| Compound | Space group | System | Theory | Remark | Result |
|---|---|---|---|---|---|
| AuSb2S2 | P21/m | sheet, 1 layer | r²SCAN+rVV10 | doubtful: the k-mesh, or the interpolation on it, may be too coarse | density of states within about 0.2 eV of the Fermi level 0.203 states/eV per atom |
| Pb3SnSeSTe2 | No. 6 | 2:2 superlattice | r²SCAN | - | formation energy -0.50 eV per atom |